DD-RSH-CAM predicts that a vacant Te site in Ga2Te3 (Cc, #9) (crystallographic site 4a located at 0.13, 0.42, 0.36) (remark: further charges may be stable) has a (0/2−) charge transition level above the VBM of 1.10 eV and a (0/2−) charge transition level below the CBM of 0.39 eV.
DD-RSH-CAM predicts that a vacant O site in CaGe(BO3)2 (R-3, #148) (remark: further charges may be stable) has a (2+/0) charge transition level above the VBM of 5.44 eV, a (2+/0) charge transition level below the CBM of 3.53 eV, a (0/2−) charge transition level above the VBM of 7.46 eV and a (0/2−) charge transition level below the CBM of 1.51 eV.
r²SCAN with HSE06 band edges predicts that a C-for-O substitution in benitoite-type BaSi4O9 (6k site at (0.4, 0.26, 0.25)) (remark: further charges may be stable) has a (4+/3+) charge transition level above the VBM of 1.26 eV, a (4+/3+) charge transition level below the CBM of 4.93 eV, a (3+/2+) charge transition level above the VBM of 1.78 eV, a (3+/2+) charge transition level below the CBM of 4.41 eV, a (2+/0) charge transition level above the VBM of 1.85 eV and a (2+/0) charge transition level below the CBM of 4.34 eV.
hybrid DFT (HSE06) gives Mg vacancy in Mg2HgS3 (Fdd2) (site 8a at 0 0 0) a (4+/2+) charge transition level above the VBM of 0.56 eV, a (4+/2+) charge transition level below the CBM of 2.19 eV, a (2+/0) charge transition level above the VBM of 1.09 eV, a (2+/0) charge transition level below the CBM of 1.66 eV, a (0/2−) charge transition level above the VBM of 1.55 eV and a (0/2−) charge transition level below the CBM of 1.19 eV.
hybrid DFT (HSE06) predicts that interstitial N in NaPO3NH3 (P63) has a (+/0) charge transition level above the VBM of 2.17 eV, a (+/0) charge transition level below the CBM of 4.90 eV, a (0/−) charge transition level above the VBM of 3.64 eV, a (0/−) charge transition level below the CBM of 3.42 eV, a (−/3−) charge transition level above the VBM of 5.28 eV and a (−/3−) charge transition level below the CBM of 1.78 eV.
r²SCAN with HSE06 band edges predicts that Cr on Zn's site in Cd4ZnS5 (R3m) (remark: further charges may be stable) has a (2+/+) charge transition level above the VBM of 0.13 eV, a (2+/+) charge transition level below the CBM of 2.07 eV, a (+/0) charge transition level above the VBM of 0.94 eV and a (+/0) charge transition level below the CBM of 1.26 eV.
r²SCAN with HSE06 band edges gives interstitial N in Ca5Si2N6 (C2/m) (remark: further charges may be stable) a (−/3−) charge transition level above the VBM of 2.16 eV and a (−/3−) charge transition level below the CBM of 1.56 eV.
DD-RSH-CAM predicts that a K-for-Ba substitution in Ba3Sc4O9 (R-3m, #166) (6c lattice site at (0, 0, 0.42) in reduced coordinates) (remark: further charges may be stable) has a (0/−) charge transition level above the VBM of 1.19 eV and a (0/−) charge transition level below the CBM of 4.92 eV.
hybrid DFT (HSE06) gives a N-for-O substitution in cristobalite-like BPO4 a (+/0) charge transition level above the VBM of 1.53 eV, a (+/0) charge transition level below the CBM of 7.98 eV, a (0/−) charge transition level above the VBM of 3.89 eV and a (0/−) charge transition level below the CBM of 5.62 eV.
hybrid DFT (HSE06) predicts that Se on Zn's site in Zn2TeSe (P3m1) (site 1b at 1/3 2/3 0.47) has a (2+/+) charge transition level above the VBM of 0.04 eV, a (2+/+) charge transition level below the CBM of 1.46 eV, a (+/0) charge transition level above the VBM of 0.29 eV, a (+/0) charge transition level below the CBM of 1.21 eV, a (0/2−) charge transition level above the VBM of 1.08 eV and a (0/2−) charge transition level below the CBM of 0.42 eV.
hybrid DFT (HSE06) predicts that an I-for-Se substitution in beta-InSe (remark: further charges may be stable) has a (+/0) charge transition level above the VBM of 1.18 eV and a (+/0) charge transition level below the CBM of 0.02 eV.
hybrid DFT (HSE06) gives a vacant Mg site in AgMg2InS4 (I-42m, #121) (remark: further charges may be stable) a (−/2−) charge transition level above the VBM of 1.21 eV and a (−/2−) charge transition level below the CBM of 1.60 eV.
r²SCAN with HSE06 band edges gives a K-for-Ba substitution in BaCaGa4O8 (Imm2, #44) (remark: further charges may be stable) a (0/−) charge transition level above the VBM of 1.36 eV and a (0/−) charge transition level below the CBM of 3.57 eV.
r²SCAN with HSE06 band edges gives a Si-for-N substitution in Ca3VN3 (Cmcm, #63) (Wyckoff position 8g (0.19, 0.62, 0.25)) a (+/0) charge transition level above the VBM of 0.33 eV, a (+/0) charge transition level below the CBM of 1.55 eV, a (0/−) charge transition level above the VBM of 1.04 eV and a (0/−) charge transition level below the CBM of 0.84 eV.
DFT (r2SCAN) predicts that the C–H complex (C_Ge–H_i) in diamond-cubic Ge (Fd-3m, #227) (remark: at or just beyond a band edge in HSE06) has a (+/0) charge transition level above the VBM of -0.15 eV.
r²SCAN+rVV10 with HSE06 band edges gives a native As interstitial in In2AlAs3 (I-4m2, #119) a (2+/+) charge transition level above the VBM of 0.10 eV, a (2+/+) charge transition level below the CBM of 1.02 eV, a (+/0) charge transition level above the VBM of 0.45 eV and a (+/0) charge transition level below the CBM of 0.67 eV.
r²SCAN+rVV10 with HSE06 band edges predicts that an O-for-N substitution in C9H10N4S2 (P-1, #2) (Wyckoff site 2i, x = 0.39, y = 0.29, z = 0.87) (remark: further charges may be stable) has a (+/−) charge transition level above the VBM of 2.03 eV and a (+/−) charge transition level below the CBM of 2.18 eV.
hybrid DFT (HSE06) gives a native Ti interstitial in Ti3GeO8 (C222, #21) a (4+/3+) charge transition level above the VBM of 3.29 eV, a (4+/3+) charge transition level below the CBM of 0.67 eV, a (3+/2+) charge transition level above the VBM of 3.65 eV and a (3+/2+) charge transition level below the CBM of 0.32 eV.
r²SCAN+rVV10 with HSE06 band edges predicts that Te on the Ga site in GaTeCl (Pnnm, #58) has a (−/2−) charge transition level above the VBM of 1.95 eV, a (−/2−) charge transition level below the CBM of 1.08 eV, a (2−/3−) charge transition level above the VBM of 2.67 eV and a (2−/3−) charge transition level below the CBM of 0.36 eV.
PBE0 gives Nb on Hf's site next to Sc on Hf's site in monoclinic HfO2 (P21/c) a (+/0) charge transition level above the VBM of 0.74 eV, a (0/−) charge transition level above the VBM of 4.38 eV and a (−/2−) charge transition level above the VBM of 5.12 eV.
hybrid DFT (HSE06) gives a N-for-Se substitution in Be4Te3Se (P-4m2, #115) a (0/−) charge transition level above the VBM of 0.10 eV and a (0/−) charge transition level below the CBM of 2.53 eV.
r²SCAN with HSE06 band edges gives a vacant O site in SrLaMgTaO6 (Pc, #7) (crystallographic site 2a located at 0.0, 0.48, 0.79) a (2+/+) charge transition level above the VBM of 3.54 eV, a (2+/+) charge transition level below the CBM of 2.26 eV, a (+/0) charge transition level above the VBM of 4.33 eV, a (+/0) charge transition level below the CBM of 1.47 eV, a (0/−) charge transition level above the VBM of 5.10 eV and a (0/−) charge transition level below the CBM of 0.70 eV.
r²SCAN with HSE06 band edges gives a C-for-O substitution in B1 SrO (remark: further charges may be stable) a (4+/0) charge transition level above the VBM of 1.93 eV, a (4+/0) charge transition level below the CBM of 2.86 eV, a (0/−) charge transition level above the VBM of 3.37 eV, a (0/−) charge transition level below the CBM of 1.43 eV, a (−/2−) charge transition level above the VBM of 4.34 eV and a (−/2−) charge transition level below the CBM of 0.45 eV.
hybrid DFT (HSE06) gives Cd on Ga's site next to Ge on Ga's site in wurtzite GaN (P63mc) a (+/0) charge transition level above the VBM of 0.09 eV and a (+/0) charge transition level below the CBM of 3.11 eV.